Computed values

InFe₂Ti (P4/mmm, No. 123); DFT-PBEsol; net magnetic moment 0.2 μB/atom
WZrTa₂C₃ (R3m, No. 160); SCAN (remark: doubtful: it includes the strain energy of another functional's geometry); formation energy -0.5 eV/atom
AlGaIn₂Sb₄ (I4̄, No. 82); MGGAC; mean electron effective mass 0.17 m_e
C₁₄H₁₂N₂O₄ (P1̄, No. 2), 1.5 GPa; r²SCAN+D3(BJ); lowest optical phonon at the zone centre (negative if imaginary) 68.38 cm⁻¹
HfNb5 (P-3m1); linear response in r²SCAN; electron-phonon coupling λ 1.84
beta′-ZnAg; DFT (r2SCAN); superconducting gap 0.022 meV; London penetration depth 24 nm; coherence length 10000 nm; Sommerfeld coefficient with phonon enhancement 1.5 mJ/(K² mol of formula units); states of both spins at Fermi level 0.23 per eV per atom; plasma energy 9.7 eV
CuNaO₂ (C2/m, No. 12); hybrid DFT (HSE06); computed band gap 2.5 eV
MnK₂GeCl₆ (P1̄, No. 2); r²SCAN+U+rVV10; electron mass (at 11° from the normal to the ab plane) 0.49 m_e; electron mass (at 19° from [1−10]) 1.0 m_e; electron mass (at 17° from [110]) 1.5 m_e